DFT results

When orthorhombic Ga3In3NPSb4 in Pmm2, no. 25 is calculated with SOGGA, the energy of formation is 0.03 eV per atom.
We ran DFT-r2SCAN on monoclinic ordered ScGa2.5Al0.5O6 in P2_1, no. 4 and found that its energy of formation is -2.66 eV per atom.